Calculated properties

Formula	Space group	Case	Theory	Remark	Result
In3AgSb2Te2	P-4m2	mobile electrons	HSE06+SOC	-	Seebeck coefficient (1e+18 cm⁻³ doping, 300 K) -110 μV/K; Seebeck coefficient (1e+19 cm⁻³ doping, 300 K) -41 μV/K
chalcopyrite magnesium germanium arsenide	-	point defect Mg_Ge	DFT-HSE06	further charges may be stable	zero-phonon transition energy for electron capture by the q = -1 defect 1.08 eV; relaxation energy E_rel (electron capture, initial charge -1) 0.15 eV; mean energy of the phonons coupled to electron capture by a center of charge -1 29 meV; Huang–Rhys factor (lower bound) for electron capture in the -1 charge state 5.3; classical ΔEb for nonradiative electron capture at charge -1 1.40 eV; emission peak energy for radiative electron capture in charge state -1 0.93 eV
strontium hafnate (SrHfO3)	R-3c	p-type carriers	r²SCAN+SOC	-	Seebeck coefficient (1e+18 cm⁻³ doping, 600 K) 844 μV/K; Seebeck coefficient (1e+19 cm⁻³ doping, 600 K) 646 μV/K; Seebeck coefficient (1e+20 cm⁻³ doping, 600 K) 448 μV/K; Seebeck coefficient (1e+21 cm⁻³ doping, 600 K) 254 μV/K
Rb2AgNbS4	-	(010) film, about 14 Å thick, with O for the outermost S	DFT-PBEsol	-	electron affinity (EA) 2.3 eV